First-principles data

C4N4O4Si in P21/c
functional: rVV10
cell volume (Z = 4): 724.2 Å³
volume per atom: 13.93 Å³

Y6Ge2TeSe3 in C2/m, #12
functional: r2SCAN+rVV10
cell volume: 607.0 Å³
number of atoms in the cell: 24

LaVI5O16 in P21/c, #14
functional: HSE06+D3
unit cell volume (92 atoms): 1366 Å³
volume per atom: 14.85 Å³

CdIn2S4 in Fd-3m, #227
functional: r²SCAN
cell volume V: 1301 Å³
number of atoms in the cell: 56

MgNi3O4 in I4/mmm, #139
functional: r2SCAN+U
volume of the unit cell: 146.6 Å³
number of formula units Z: 2
volume per atom: 9.160 Å³

InAlO3 in R3c, #161
functional: GGA-PBE
unit cell volume (hexagonal axes, Z = 6): 316.4 Å³
volume per atom: 10.55 Å³

LiFeSe2 in Cm, #8
functional: HSE06
unit cell volume: 562.8 Å³
number of formula units Z: 6

Nb2PdTe6 in C2/m, #12
functional: r²SCAN
volume of the conventional unit cell (18 atoms): 496.6 Å³

BeZnCdS2Se in P21, #4
functional: HSE06
unit cell volume (12 atoms): 243.4 Å³
volume per atom: 20.29 Å³

Zr5Mo in C2/m, #12
functional: PET-OMat-S (machine-learned potential)
volume of the conventional unit cell (12 atoms): 262.1 Å³
volume per atom: 21.84 Å³

AgCd2GaTe4 in I-42m, #121
functional: r²SCAN
unit cell volume (16 atoms): 527.1 Å³

SrCa2Zn2 in Cmmm, #65
functional: GGA-PBEsol
unit cell volume: 303.8 Å³
number of atoms in the cell: 10
volume per atom: 30.38 Å³